revTPSS predicts that Tm5Co2Ag (I4/mcm) has a volume of 21.6 Å³ per atom.